Calculated properties

Crystal & Symmetry & Method & Result \\
\hline
PaBe13 & Fm-3c & r2SCAN & interband ε2 (3 eV) 19; interband ε2 (5 eV) 11 \\
Ba$_{2}$Pd$_{4}$AgSb$_{3}$ & #115 & r2SCAN & interband ε2 (3 eV) 7.8; interband ε2 (5 eV) 6.5 \\
Ca$_{5}$AuSi$_{2}$ & #140 & r2SCAN & interband ε2 (3 eV) 8.1; interband ε2 (5 eV) 5.7 \\
CaRh$_{3}$Ge$_{7}$ & #167 & r2SCAN & interband ε2 (3 eV) 18; interband ε2 (5 eV) 13 \\
PdAuSn4 & P4/mmm & r2SCAN & interband ε2 (0.5 eV) 47; interband ε2 (0.75 eV) 43; interband ε2 (1 eV) 28; interband ε2 (1.25 eV) 31; interband ε2 (1.5 eV) 43; interband ε2 (2 eV) 17 \\
La$_{6}$Co$_{2}$In & #12 & r2SCAN & interband ε2 (3 eV) 13; interband ε2 (5 eV) 5.8 \\
Ta$_{3}$Mo & #65 & r2SCAN & interband ε2 (3 eV) 19; interband ε2 (5 eV) 16 \\
Mg$_{3}$Au$_{8}$ & #12 & r2SCAN & interband ε2 (3 eV) 7.8; interband ε2 (5 eV) 4.3 \\